{"formula": "ZnMnSnO4", "sg": "#91", "xc": "r2SCAN+U and HSE06", "centre of the most intense infrared absorption band [cm-1]": 378, "integrated IR intensity (strongest peak) [km/mol]": 643, "combined IR intensity of all vibrational modes [km/mol]": 4149, "highest polar LO phonon frequency [cm-1]": 657}
{"formula": "ThOsSi3", "sg": "#107", "xc": "r2SCAN meta-GGA", "minimum osmium–silicon bond distance d_min [angstrom]": 2.35, "minimum thorium–silicon bond distance d_min [angstrom]": 3.09}
{"formula": "Fe2CoGe", "sg": "#216", "xc": "r2SCAN+DMFT at 600 K with a fixed double counting, paramagnetic", "calculated paramagnetic-phase band gap from dynamical mean-field theory [eV]": 0.0, "maximum root-mean-square z component of the instantaneous local moment in DMFT [Bohr magnetons]": 2.70, "largest long-lived local moment of the paramagnet along a single axis from dynamical mean-field theory [Bohr magnetons]": 2.46}
{"formula": "(100)-oriented Ba2P7Br surface", "sg": "#11", "case": "terminated by Br over Ba and 2 P", "xc": "r2SCAN+rVV10", "surface energy γ [J m-2]": 0.50}